DFT results

At the MACE-MPA-0 (machine-learned potential) level, tetragonal tungsten silicide shows a unit cell volume of 81.07 Å³, a number of formula units Z of 2 and a volume per atom of 13.51 Å³. At the r2SCAN+rVV10 level, CeInSb2 (No. 20) shows a unit cell volume (16 atoms) of 456.8 Å³. At the r2SCAN meta-GGA level, Sr5CdNb36O96 (No. 5) shows a unit cell volume of 3560 Å³ and a number of formula units Z of 2. According to HSE06 hybrid DFT, Ag5Y (No. 123) has a unit cell volume of 119.4 Å³ and a number of formula units Z of 1. According to r2SCAN meta-GGA, La6Sn3N2 (No. 139) has a unit cell volume (22 atoms) of 658.6 Å³. At the r2SCAN meta-GGA level, Sc2W2C3 (No. 12) shows a unit cell volume of 181.0 Å³ and a number of atoms in the cell of 14. At the SevenNet-0 (machine-learned potential) level, w-aluminium nitride shows a unit cell volume of 42.48 Å³ and a number of formula units Z of 2. At the PET-OMat-S (machine-learned potential) level, Pt2Sn3 (No. 194) shows a unit cell volume (Z = 2) of 223.5 Å³.